First-principles data

Formula, Space group, Case, Theory, Remark, Result, measured
CdH10C8O12, P-1, electrons, HSE06 with spin–orbit coupling, -, Seebeck coefficient S at T = 300 K and doping concentration 1e+18 cm⁻³ -694 uV/K; Seebeck coefficient S at T = 300 K and doping concentration 1e+19 cm⁻³ -495 uV/K; Seebeck coefficient S at T = 300 K and doping concentration 1e+20 cm⁻³ -296 uV/K; Seebeck coefficient S at T = 300 K and doping concentration 1e+21 cm⁻³ -88 uV/K, -
Y4Se3S, Pm-3m, -, PBEsol, without LO-TO splitting, highest phonon wavenumber at q = 0 (without LO–TO splitting) 241 cm-1, -
SnBa₃O₄, Pmm2, -, PBEsol, doubtful, total (electronic + ionic) dielectric constant 37.3, -
crystalline ZrC on amorphous ZrO2 with 7 O/nm² between them, -, -, r2SCAN with HSE06 band edges, a learned potential made the glass; doubtful, p-type SBH 4.136 eV, -
CsIOF4, Pnma, -, r2SCAN, -, total (electronic + ionic) dielectric constant 5.4, -
MgIn₂S₄ (magnesium indium sulfide), P4₁22, -, r2SCAN+rVV10, -, bulk modulus K 77 GPa, -
2H-tungsten diselenide, -, Zn-on-W substitution, r2SCAN+rVV10 with HSE06 band edges, further charges may be stable, N_unpaired (q = +1) 1, -
MgNiP2O7, P-1, -, HSE06, -, calculated smallest direct gap 5.12 eV, -
BaHI3O9, P21/c, "F on O's site, site 4e at 0.34 0.7 0.74", r2SCAN with HSE06 band edges, -, "zero-phonon line for hole capture in charge state -1 2.45 eV; lattice reorganization energy λ (h⁺ capture, initial q = -1) 1.03 eV; PL band maximum ħω_max for radiative capture of a VBM hole in charge state -1 1.42 eV; luminescence band width at 300 K for capture of a hole by the defect with charge -1 0.63 eV", -
YHfNi2, P4/mmm, -, SOGGA, -, bulk modulus K 120 GPa, -
YGdCs₂S₄, P3̄m1, -, r2SCAN+rVV10, -, site-averaged Gd spin moment (incl. induced contributions) 7 μB, -
chalcopyrite zinc silicon arsenide, -, -, HSEsol, -, ε∞ 10.3, electronic permittivity = 10.308 (in the basal plane)
NiAuAl2, P4/mmm, -, r2SCAN, -, average Bader volume per Ni atom 18.5 Å^3; average Bader volume per Au atom 23.4 Å^3; average Bader volume per Al atom 6.7 Å^3, -
"P3̄m1 CaZn₂As₂(0001)/F4̄3m GaAs(111)A stack, lattice match 2", -, -, r2SCAN+rVV10, -, separation work 0.938 J/m2; shortest distance across the interface 2.53 angstrom; interfacial dipole 0.130 eV, -
Zn₄CdSe₂Te₃, Cm, "P-on-Te substitution (next to 3 Cd and 1 Zn), 1 of 9 replaced", r2SCAN+rVV10, doubtful: it includes the strain energy of another functional's geometry, substitutional energy 1.02 eV, -
10H-silicon carbide, P3m1, "vanadium-on-Si substitution, 1c position, (x, y, z) = (2/3, 1/3, 0.7)", r2SCAN with HSE06 band edges, -, "zero-phonon line for hole capture in charge state 0 1.50 eV; lattice reorganization energy λ (h⁺ capture, initial q = 0) 0.28 eV; average phonon energy ⟨ħω⟩ for hole trapping at a defect of charge 0 98 meV; HR factor S, lower limit (h⁺ capture, charge state 0) 2.8; ΔEb (classical, nonradiative hole capture, q = 0) 1.36 eV; PL band maximum ħω_max for radiative capture of a VBM hole in charge state 0 1.23 eV", -
CuNdSb₂, P4/nmm, -, r2SCAN, -, reflection dip wavelength λ_dip 490 nm; reflectivity at the dip wavelength 45 %, -
Ni₃CoNb₄Si₄, Pm, -, r2SCAN, -, average of the 11 shortest interatomic distances from the Nb site 2.746 angstrom, -
B₆H₁₀ (hexaborane), Cmc2₁, -, r2SCAN+rVV10, -, elastic constant C44 6.3 GPa; elastic constant C55 2.5 GPa; elastic constant C66 3.5 GPa, -
SnFeF₄, P1̄, -, r2SCAN+U, -, K/G 1.72; speed of longitudinal sound waves 3.78 km/s; transverse elastic wave velocity vt 2.16 km/s; average sound speed v_avg 2.40 km/s; Debye temperature θD 297 K; theoretical minimum κL 0.78 W/(m·K), -
Mo₂Ta₂O₁₁, R3̄m, -, r2SCAN+rVV10, -, me* 0.87 m0, -
Cs2Ba2STe2, C2/m, -, r2SCAN, -, mean atomic volume 46.0 Å³/atom, -
α-quartz silica, -, complex formed by a Ge-on-Si substitution and a Sn-on-Si substitution, PBE0, the host may rearrange around Ge_Si–Sn_Si(-2); a lower state of Ge_Si–Sn_Si(-2) may be missing, (-/2-) thermodynamic transition level above the valence band edge 6.85 eV, -
CoCrTa, Amm2, -, r2SCAN, -, DOS(EF) 0.99 per eV per atom, -
TiPt6Si4, P-6m2, -, r2SCAN, -, electronic DOS in a window of about ±0.4 eV centered on the Fermi energy 0.432 states/eV per atom, -
NdBa₂SbO₆, R3̄, vanadium-on-Sb substitution, r2SCAN with HSE06 band edges, further charges may be stable, N_unpaired (q = +2) 0.00; N_unpaired (q = 0) 0.00; N_unpaired (q = -1) 1; N_unpaired (q = -2) 2; N_unpaired (q = -4) 2, -
Cu2ZnSnS4, I-4, -, an optimally tuned hybrid with spin-orbit coupling, -, calculated energy gap 1.39 eV, -
Sn₁₅CuFe₄₈, Fmm2, -, r2SCAN, -, magnetic moment per atom 1.99 μB per atom, -
C2/m NbTe₂(201̄) on top of P6₃mc ZnS(101̄0) [4H polytype], -, -, r2SCAN+rVV10 with HSE06 band edges, this method failed a lab check: a barrier's change between two metals on one substrate, n-type SBH 2.15 eV; p-type SBH 1.29 eV, -
Y₂SiMoO₈, I4̄, -1.2% biaxial strain parallel to (001), r2SCAN+D3(BJ)-ATM, -, mean atomic volume 11.4 Å³/atom, -
V₅Ta, P6₃/mmc, -, r2SCAN, -, mean atomic volume 14.3 Å³/atom, -
MnAgS₂, P6₃/mmc, -, PBEsol, -, electronic DOS in a window of about ±0.2 eV centered on the Fermi energy 0.404 states/eV per atom; spin polarization near EF -50.28 %; max. atomic spin moment ms 2.049 μB, -